Simulation summary

* AuAlSe2 in P2/c: DFT-HSE06 average nearest-neighbor distance around Se (CN = 4) 2.535 angstrom